Calculations on intermetallic BaIr₂In₈ (C2/m, No. 12) with r2SCAN yield an average Bader volume per Ba atom of 28.0 Å³, an average Bader volume per Ir atom of 25.4 Å³ and an average Bader volume per In atom of 24.8 Å³.

With r2SCAN, we obtain for intermetallic SrCu₂ (P6/mmm, No. 191) an average Bader volume per Sr atom of 19.8 Å³ and an average Bader volume per Cu atom of 23.1 Å³.

With r2SCAN, we obtain for Ti₈PdSi₂Sb₄ (I4̄2m, No. 121) an average Bader volume per Ti atom of 11.8 Å³, an average Bader volume per Pd atom of 21.1 Å³, an average Bader volume per Si atom of 19.4 Å³ and an average Bader volume per Sb atom of 27.7 Å³.

With r²SCAN+U, we obtain for V₂SiO₅ (Fddd, No. 70) an average Bader volume per V atom of 8.1 Å³, an average Bader volume per Si atom of 2.8 Å³ and an average Bader volume per O atom of 14.2 Å³.

With r2SCAN, we obtain for RaCa₂MgSi₂O₈ (P3̄, No. 147) an average Bader volume per Ra atom of 24.8 Å³, an average Bader volume per Ca atom of 11.8 Å³, an average Bader volume per Mg atom of 4.6 Å³, an average Bader volume per Si atom of 2.8 Å³ and an average Bader volume per O atom of 14.8 Å³.

With r²SCAN+rVV10, we obtain for the rubidium scandium neptunium telluride Rb₂ScNpTe₄ (P2/m, No. 10) an average Bader volume per Rb atom of 29.7 Å³, an average Bader volume per Sc atom of 12.5 Å³, an average Bader volume per Np atom of 23.8 Å³ and an average Bader volume per Te atom of 48.6 Å³.

With r²SCAN+rVV10, we obtain for C4H4CaO6 (C2/c) an average Bader volume per Ca atom of 11.8 Å³, an average Bader volume per H atom of 3.5 Å³, an average Bader volume per C atom of 5.2 Å³ and an average Bader volume per O atom of 15.0 Å³.

Calculations on the manganese silicide Mn₅Si₃ (I4mm, No. 107) with r2SCAN yield an average Bader volume per Mn atom of 10.9 Å³ and an average Bader volume per Si atom of 13.9 Å³.

With r²SCAN+rVV10, we obtain for the barium gallium arsenide Ba₃Ga₃As₅ (R3̄c, No. 167) an average Bader volume per Ba atom of 29.1 Å³, an average Bader volume per Ga atom of 16.4 Å³ and an average Bader volume per As atom of 36.1 Å³.

Calculations on intermetallic Y₄Pt₃Ga₁₆ (P4/mmm, No. 123) with r2SCAN yield an average Bader volume per Y atom of 15.4 Å³, an average Bader volume per Pt atom of 23.4 Å³ and an average Bader volume per Ga atom of 18.0 Å³.

Calculations on the lanthanum telluride La₅Te₆ (C2/m, No. 12) with r²SCAN+rVV10 yield an average Bader volume per La atom of 24.4 Å³ and an average Bader volume per Te atom of 45.9 Å³.

With r2SCAN, we obtain for LaMg2Pd2Ga2 (R-3m) an average Bader volume per La atom of 23.4 Å³, an average Bader volume per Mg atom of 6.7 Å³, an average Bader volume per Pd atom of 30.0 Å³ and an average Bader volume per Ga atom of 22.2 Å³.

Calculations on the lithium cerium copper sulfide LiCeCuS₃ (P2₁/m, No. 11) with r2SCAN yield an average Bader volume per Li atom of 3.7 Å³, an average Bader volume per Ce atom of 18.5 Å³, an average Bader volume per Cu atom of 12.1 Å³ and an average Bader volume per S atom of 26.8 Å³.

Calculations on intermetallic LaPd₄CuSn₂ (R3̄m, No. 166) with r2SCAN yield an average Bader volume per La atom of 22.8 Å³, an average Bader volume per Pd atom of 20.1 Å³, an average Bader volume per Cu atom of 11.7 Å³ and an average Bader volume per Sn atom of 19.0 Å³.

With r2SCAN, we obtain for intermetallic MnAg₃Au₆ (P1̄, No. 2) an average Bader volume per Mn atom of 11.5 Å³, an average Bader volume per Ag atom of 15.7 Å³ and an average Bader volume per Au atom of 19.0 Å³.

Calculations on the tin telluride SnTe₂ (P6₃mc, No. 186) with r²SCAN+rVV10 yield an average Bader volume per Sn atom of 21.2 Å³ and an average Bader volume per Te atom of 36.9 Å³.

Calculations on eta-Nb₃Ni₂Si with r2SCAN yield an average Bader volume per Nb atom of 16.2 Å³, an average Bader volume per Ni atom of 12.7 Å³ and an average Bader volume per Si atom of 13.0 Å³.

With r2SCAN, we obtain for intermetallic Hf₅NiRu₄ (P4/mmm, No. 123) an average Bader volume per Hf atom of 13.1 Å³, an average Bader volume per Ni atom of 17.4 Å³ and an average Bader volume per Ru atom of 21.0 Å³.

With r2SCAN, we obtain for intermetallic YAl₅ (P6₃22, No. 182) an average Bader volume per Y atom of 16.1 Å³ and an average Bader volume per Al atom of 18.8 Å³.

With r2SCAN, we obtain for Y2NiRhAl (Imm2) an average Bader volume per Y atom of 16.0 Å³, an average Bader volume per Ni atom of 22.2 Å³, an average Bader volume per Rh atom of 27.8 Å³ and an average Bader volume per Al atom of 14.9 Å³.

With r2SCAN, we obtain for Ca2PdPtSn4 (Amm2) an average Bader volume per Ca atom of 14.5 Å³, an average Bader volume per Pd atom of 23.3 Å³, an average Bader volume per Pt atom of 26.9 Å³ and an average Bader volume per Sn atom of 26.6 Å³.

Calculations on Ni₉Ge₄B₂ (I4̄2m, No. 121) with r2SCAN yield an average Bader volume per Ni atom of 10.5 Å³, an average Bader volume per Ge atom of 13.6 Å³ and an average Bader volume per B atom of 7.0 Å³.

Calculations on the zirconium zinc antimonide ZrZnSb₂ (P4/mmm, No. 123) with r2SCAN yield an average Bader volume per Zr atom of 16.0 Å³, an average Bader volume per Zn atom of 16.9 Å³ and an average Bader volume per Sb atom of 27.3 Å³.

With r2SCAN, we obtain for Ag₂TeO₅ (Cc, No. 9) an average Bader volume per Ag atom of 17.6 Å³, an average Bader volume per Te atom of 8.7 Å³ and an average Bader volume per O atom of 12.9 Å³.

With r²SCAN+rVV10, we obtain for the cesium lead tin chloride Cs₄PbSn₃Cl₁₂ (Im3̄m, No. 229) an average Bader volume per Cs atom of 42.4 Å³, an average Bader volume per Pb atom of 22.6 Å³, an average Bader volume per Sn atom of 20.7 Å³ and an average Bader volume per Cl atom of 35.3 Å³.

With r²SCAN+rVV10, we obtain for Na6AtBr5 (C2/m) an average Bader volume per Na atom of 9.7 Å³, an average Bader volume per At atom of 54.2 Å³ and an average Bader volume per Br atom of 43.2 Å³.

Calculations on C₄H₈ClN₃O (P2₁/c, No. 14) with r²SCAN+rVV10 yield an average Bader volume per C atom of 6.7 Å³, an average Bader volume per H atom of 4.7 Å³, an average Bader volume per O atom of 19.6 Å³, an average Bader volume per N atom of 14.1 Å³ and an average Bader volume per Cl atom of 33.2 Å³.

Calculations on intermetallic La₃AuAl₃ (C2/m, No. 12) with r2SCAN yield an average Bader volume per La atom of 26.2 Å³, an average Bader volume per Au atom of 33.0 Å³ and an average Bader volume per Al atom of 25.5 Å³.

With r²SCAN+rVV10, we obtain for In₂SiF₈ (C2/m, No. 12) an average Bader volume per In atom of 16.0 Å³, an average Bader volume per Si atom of 2.3 Å³ and an average Bader volume per F atom of 14.7 Å³.

Calculations on Cs2BeTe2 (Ibam) with r²SCAN+rVV10 yield an average Bader volume per Cs atom of 41.5 Å³, an average Bader volume per Be atom of 3.5 Å³ and an average Bader volume per Te atom of 54.1 Å³.

With r²SCAN+rVV10, we obtain for the bismuth selenide BiSe₂ (P1, No. 1) an average Bader volume per Bi atom of 25.4 Å³ and an average Bader volume per Se atom of 32.9 Å³.

With r2SCAN, we obtain for intermetallic ScMgAl₂ (P4/mmm, No. 123) an average Bader volume per Sc atom of 12.8 Å³, an average Bader volume per Mg atom of 6.5 Å³ and an average Bader volume per Al atom of 27.6 Å³.